Computed values

LaBi<sub>2</sub>ScO<sub>6</sub> in P2<sub>1</sub>; r2SCAN+rVV10; unit-cell volume (Z = 8): 1181 Å³
LiNi<sub>2</sub>MnO<sub>4</sub> in I4/mmm; r2SCAN+U; unit cell volume: 144.8 Å³; number of formula units Z: 2
NbTaCo<sub>3</sub>Ir in R3m; DFT-HSE06 (remark: doubtful); unit-cell volume (hexagonal axes): 253.9 Å³; number of atoms in the cell: 18
BaAu2HfSe4 in I222; DFT-PBEsol; cell volume (Z = 2): 438.0 Å³
Cd<sub>4</sub>HgS<sub>5</sub> in Imm2; PET-OMat-S (machine-learned potential); unit-cell volume: 526.1 Å³; number of atoms in the cell: 20
LiLaC in P4/mmm; r2SCAN+rVV10; volume of the unit cell: 60.24 Å³; number of formula units Z: 1; volume per atom: 20.08 Å³
KVAs in P4/nmm; DFT-r2SCAN; volume of the conventional unit cell (Z = 2): 150.1 Å³
TaVMoSi6 in P2; DFT-r2SCAN; cell volume (9 atoms): 121.1 Å³
PdS<sub>2</sub>O<sub>5</sub> in Cmcm; r2SCAN+rVV10; unit cell volume (Z = 4): 453.8 Å³; volume per atom: 14.18 Å³
Pt<sub>7</sub>Hf<sub>6</sub>SnS<sub>28</sub> in R-3; r2SCAN+rVV10; conventional cell volume (hexagonal axes): 2678 Å³; number of formula units Z: 3; volume per atom: 21.25 Å³
Ti<sub>2</sub>PdPtZn<sub>2</sub>In<sub>2</sub> in P-4m2; HISS; unit-cell volume: 130.4 Å³; number of formula units Z: 1; volume per atom: 16.30 Å³
K3LuNb2O8 in P-3m1; SCAN+rVV10; unit cell volume (Z = 1): 233.5 Å³